First-principles data

We ran r2SCAN meta-GGA on Cu2AlS3 [Cc] (remark: metallic, and in good metals electrons carry most of the heat) and found that its B/G is 2.88, its P-wave velocity V$_P$ is 5.75 km s⁻¹, its shear-wave speed c$_s$ is 2.80 km s⁻¹, its Debye sound velocity v$_D$ is 3.15 km s⁻¹, its Debye characteristic temperature is 357 K and its κ$_{ph}$,min is 0.92 W/m·K.